Simulation summary

| Compound | Space group | System | Functional | Result |
|---|---|---|---|---|
| K6Ba2SrTe6 | R-3 | - | r²SCAN+rVV10 | D_calc 3.59 g/cm3; E_hull (compound itself excluded from the hull) 61 meV atom⁻¹; cohesive energy 3.29 eV per atom |
| potassium rhodizonate (KC3O3) | - | - | r2SCAN | V_zz at the K nucleus -1.22 ×10²¹ V/m²; η_Q(K) 0.70; size of the K NMR quadrupolar coupling C_Q 1.77 MHz; highest zero-field quadrupole resonance frequency of the K nuclei 0.957 MHz |
| MoGeSi | Cmcm | - | r2SCAN | magnetic moment 0.00 Bohr magnetons per atom |
| CuAu-I ordered In0.5Ga0.5As | - | (V_As + Si_Ga) complex, alloy with ordered site occupancy | HSE06 | E_b (energy cost of separating the pair) for Fermi energy at the valence band edge -0.68 eV; E_b (energy cost of separating the pair) for Fermi energy at mid-gap -0.46 eV; E_b (energy cost of separating the pair) for Fermi energy at the conduction band edge 0.12 eV; E_b (energy cost of separating the pair) for neutral defects 0.12 eV |